Computed values

We ran r²SCAN+U on Al3FeMg2O8 [Imm2] (temperature: 300) and found that its share of the heat-carrying phonons' scattering that is by four-phonon collisions at 300 K by the Boltzmann equation in r2SCAN+U is 2.4 % and its free path beyond which half of the heat is carried at 300 K by the Boltzmann equation in r2SCAN+U is 115.8 nm.